According to r2SCAN, Rh4PdAl5 (P4/mmm, tetragonal) has a DOS at E_F of 0.23 per eV per atom.
According to HSE06, C19H18OS (P-1, triclinic) has a theoretical band gap of 3.10 eV.
At the HSE06 level, Rb2Ce2DyS6 (C2/m) (remark: 4f levels left out) shows a theoretical band gap in one spin channel of 3.63 eV.
According to r²SCAN+rVV10, Ba6AsN2Br3 (C2/m, monoclinic) has a magnitude of C_Q(N) of 0.227 MHz and a max. NQR freq. (N) of 0.176 MHz.
At the PBEsol level, Ga2AlN3 (Imm2, orthorhombic) shows an atomic volume of 11.1 Å3/atom.
At the r²SCAN with HSE06 band edges level, the Ti/Si (110) interface shows an n-SBH of 0.204 eV and a p-SBH of 0.915 eV. Measurements on Ti on Si find a Schottky barrier for electrons of 0.5 eV ((111) face, n-type) and a Schottky barrier for holes of 0.61 eV (300 K).
At the r2SCAN level, CaZnTi2O6 (C2/c, monoclinic) shows a pressure coefficient of the highest-frequency mode of 6.0 cm-1/GPa, a mode gamma of the highest-energy phonon of 0.62, a γ_min for phonon modes with ω ≥ 50 cm-1 of -1.1 and a bulk modulus (K) of 87 GPa.
At the r2SCAN level, V2Mn3Ge2 (R3m) shows a theoretical band gap of 0.00 eV.
According to r²SCAN+rVV10 with HSE06 band edges, bcc W (110) on top of cubic ZnS (110) (remark: this method failed a lab check: a barrier's change between two metals on one substrate) has an n-SBH of 0.669 eV and a p-SBH of 2.73 eV.
According to HSE06 with spin–orbit coupling, conduction electrons in cubic MgO2 has a Seebeck coefficient at 300 K and a carrier concentration of 1e+18 cm⁻³ of -809 μV K⁻¹, a Seebeck coefficient at 300 K and a carrier concentration of 1e+19 cm⁻³ of -611 μV K⁻¹, a Seebeck coefficient at 300 K and a carrier concentration of 1e+20 cm⁻³ of -413 μV K⁻¹ and a Seebeck coefficient at 300 K and a carrier concentration of 1e+21 cm⁻³ of -219 μV K⁻¹.
According to r2SCAN, Ti2CoAl3 (P63/mmc, hexagonal) has an atomic volume of 14.7 Å3/atom.
At the r2SCAN level, the Hf4CuSi4/Si (111) interface shows an interfacial energy per unit area (γ_int) of -0.05 J/m².
According to r2SCAN, PtCu5 (Cmmm, orthorhombic) has a first-neighbor distance r(Cu–Cu) of 2.51 Å and a closest Pt–Cu contact distance of 2.60 Å.
According to r2SCAN, ZrTi2Ga5 (I4/mmm, tetragonal) has an electron occupation of the 4p subshell per gallium atom of 2.2 and a mean energy of the filled gallium 4p states measured from the Fermi level of -3.63 eV.
According to r²SCAN+U, the (01-12) surface of Ni5O8 (R-3m) (remark: may be polar) has a surface energy of 1.24 J/m².
According to r2SCAN, ordered PbTe0.5S0.25Se0.25 (Cm, monoclinic) (remark: doubtful: it relaxed to a cell whose proportions differ from the given one's by over 8%) has an atomic volume of 37.6 Å3/atom.